At the AM05 level, rubidium tetrathioarsenate [No. 217] shows a cell volume V of 525.3 Å³ and a number of formula units Z of 2.
At the PET-OMat-S (machine-learned potential) level, In2CuSb [No. 38] shows a cell volume V of 212.1 Å³ and a number of formula units Z of 2.
According to PET-MAD-S 1.6 (machine-learned potential), LiInSSe [No. 24] has a cell volume V of 391.5 Å³ and a number of atoms in the cell of 16.
According to DFT (r2SCAN), SrCo2Ge2 [I4/mmm] has a cell volume V of 179.2 Å³ and a number of atoms in the cell of 10.